Computed values

Compound, Symmetry, Theory, Remark, Result
C3Ta2V, "Immm, No. 71", GGA-PBE, -, unit cell volume (12 atoms) 127.3 Å³
SeZr, "P63/mmc, No. 194", optB88-vdW, -, unit cell volume 80.67 Å³; number of formula units Z 2; volume per atom 20.17 Å³
BiCuNi2O6, "P1, No. 1", r2SCAN+U+rVV10, -, unit cell volume (Z = 2) 209.4 Å³; volume per atom 10.47 Å³
Pb2SnTiO6, P4/mmm, GGA-PBEsol, -, unit cell volume (10 atoms) 127.9 Å³
BiNiO3, P4mm, PET-OMat-S (machine-learned potential), -, unit cell volume 60.19 Å³; number of formula units Z 1
Ta2NiTeSe4, Cmcm, r2SCAN+rVV10, -, unit cell volume 738.6 Å³; number of formula units Z 4
Cs3CuO, P63/mmc, AM05, -, unit cell volume 406.8 Å³; number of atoms in the cell 10
Mn2Sn2Yb, "I4/mmm, No. 139", MS-B86bl, not the ground state; doubtful, unit cell volume (Z = 2) 232.8 Å³
VRh, Cmmm, GGA-PBEsol, -, unit cell volume (8 atoms) 105.3 Å³; volume per atom 13.16 Å³
CoNbTi4, "P4/mmm, No. 123", HSE, -, unit cell volume (6 atoms) 97.33 Å³
TaTe2, "Fmm2, No. 42", rVV10, -, unit cell volume 341.8 Å³; number of formula units Z 4; volume per atom 28.48 Å³
AcLiNpO5, "C2/c, No. 15", r²SCAN, -, unit cell volume 484.2 Å³; number of atoms in the cell 32